* SrSnSe2 (R-3m): PBEsol lowest optical-branch frequency at the BZ center (negative for an imaginary mode) 58.10 cm⁻¹, α$_{V}$/3 (300 K) 17.91 ppm/°C, mode-averaged Grüneisen parameter at T = 300 K 1.884, molar heat capacity at constant pressure and 300 K 100.56 J/(mol K), entropy at 298.15 K 178.60 J/(mol K)
* IrGaAl$_{4}$ (I4$_{1}$/amd): r2SCAN distance to the convex hull 14 meV per atom, atomization energy per atom 4.54 eV per atom, density of states at the Fermi energy 0.31 per eV per atom, Sommerfeld parameter γ from the bare DOS at E$_{F}$ 4.38 mJ/(mol K²), D$_{calc}$ 5.86 g/cm³, formation energy with SOC -0.483 eV per atom
* Zr$_{2}$Cu$_{2}$GeSiP$_{2}$ (P$\bar{4}$m2): r2SCAN distance to the convex hull 35 meV per atom, atomization energy per atom 5.08 eV per atom, density of states at the Fermi energy 0.13 per eV per atom, Sommerfeld parameter γ from the bare DOS at E$_{F}$ 2.40 mJ/(mol K²), D$_{calc}$ 6.34 g/cm³
* Hf2WPd (P4/mmm): r2SCAN distance to the convex hull 74 meV per atom, atomization energy per atom 6.55 eV per atom, density of states at the Fermi energy 0.62 per eV per atom, Sommerfeld parameter γ from the bare DOS at E$_{F}$ 5.84 mJ/(mol K²), D$_{calc}$ 14.81 g/cm³, formation energy with SOC -0.344 eV per atom
* CaNi$_{2}$Sn$_{2}$ (P4/nmm): r2SCAN distance to the convex hull 20 meV per atom, atomization energy per atom 3.98 eV per atom, density of states at the Fermi energy 0.53 per eV per atom, Sommerfeld parameter γ from the bare DOS at E$_{F}$ 6.25 mJ/(mol K²), D$_{calc}$ 6.66 g/cm³, formation energy with SOC -0.394 eV per atom
* Sr$_{2}$YRhO$_{6}$ (P2$_{1}$/c): r2SCAN distance to the convex hull 0.0 meV per atom, atomization energy per atom 5.56 eV per atom, density of states at the Fermi energy 0.36 per eV per atom, Sommerfeld parameter γ from the bare DOS at E$_{F}$ 8.5 mJ/(mol K²), D$_{calc}$ 5.65 g/cm³
* Y$_{6}$SnSi$_{2}$Te$_{3}$ (C2/m): r²SCAN+rVV10 distance to the convex hull 25 meV per atom, atomization energy per atom 5.19 eV per atom, density of states at the Fermi energy 0.14 per eV per atom, Sommerfeld parameter γ from the bare DOS at E$_{F}$ 4.1 mJ/(mol K²), D$_{calc}$ 5.37 g/cm³, formation energy with SOC -1.294 eV per atom
* AgGeTe$_{2}$ (Pmn2$_{1}$): r²SCAN+rVV10 distance to the convex hull 90 meV per atom, atomization energy per atom 3.04 eV per atom, density of states at the Fermi energy 0.47 per eV per atom, Sommerfeld parameter γ from the bare DOS at E$_{F}$ 4.40 mJ/(mol K²), D$_{calc}$ 6.20 g/cm³, formation energy with SOC 0.024 eV per atom
* NaCuZr$_{2}$F$_{11}$ (P$\bar{1}$): r2SCAN phonon entropy at 50 K 40 J/(mol K), phonon entropy at 100 K 123 J/(mol K), phonon entropy at 200 K 274 J/(mol K), phonon entropy at 298 K 393 J/(mol K), phonon entropy at 600 K 630 J/(mol K), phonon entropy at 1000 K 816 J/(mol K)
* KAgNpS3 (Cmcm): r2SCAN phonon entropy at 50 K 32.4 J/(mol K), phonon entropy at 100 K 84.6 J/(mol K), phonon entropy at 200 K 165.0 J/(mol K), phonon entropy at 298 K 219.6 J/(mol K), phonon entropy at 600 K 321.0 J/(mol K), phonon entropy at 1000 K 396.6 J/(mol K)
* Y$_{2}$Au$_{3}$In$_{5}$ (Cmc2$_{1}$): r2SCAN distance to the convex hull 13 meV per atom, atomization energy per atom 3.66 eV per atom, density of states at the Fermi energy 0.28 per eV per atom, Sommerfeld parameter γ from the bare DOS at E$_{F}$ 6.7 mJ/(mol K²), D$_{calc}$ 9.85 g/cm³, formation energy with SOC -0.635 eV per atom
* amorphous Ta75Ba13Ge12 oxide: r²SCAN+rVV10 (remark: a learned potential made the glass) vibrational entropy at 300 K 2.54 k_B per atom, phonon zero-point energy 70.5 meV per atom